Calculated properties

## Cu₉Co₄Zr₁₁ (Cmmm, No. 65)
r²SCAN results
⟨V_Bader⟩(Zr): 15.1 Å3
⟨V_Bader⟩(Co): 16.3 Å3
⟨V_Bader⟩(Cu): 18.2 Å3

## BiPd₆Sb₂ (P6̄2m, No. 189)
r²SCAN results
Sb quadrupolar coupling constant CQ (absolute value): 269 MHz
position of the highest-frequency peak in the antimony NQR spectrum: 80.8 MHz

## CrSiS₃ (R3̄, No. 148)
r2SCAN+rVV10 results
elastic tensor component C11: 160 GPa
elastic tensor component C12: 37.1 GPa
elastic tensor component C13: 12.5 GPa
elastic tensor component C33: 37.6 GPa
elastic tensor component C44: 9.2 GPa
elastic tensor component C14: 0.0 GPa

## TiCaTeO₆ (P312, No. 149)
r²SCAN results
3d-projected electron count per Ti site in the occupied bands: 1.9
occupied Ti 3d band center relative to the valence band maximum: -2.67 eV
5s-projected electron count per Te site in the occupied bands: 0.7
occupied Te 5s band center relative to the valence band maximum: -8.62 eV
5p-projected electron count per Te site in the occupied bands: 1.2
occupied Te 5p band center relative to the valence band maximum: -4.87 eV

## Pt3Rh3Mg4In2 (Pmma), 2 + 2 superlattice
HSE results
volume per atom: 15.7 A^3/atom

## Ca3SeS2 (Immm)
r²SCAN results
static k value: 11.1

## Sn₂Te₃ (Pnma, No. 62)
r2SCAN+rVV10 results
average Bader charge of Sn: 0.70 e
average Bader charge of Te: -0.47 e

## La2NBr2F (Ibam)
r²SCAN results
hull distance: 0.0 meV per atom
cohesive energy per atom: 5.45 eV/atom
density: 5.84 g/cm^3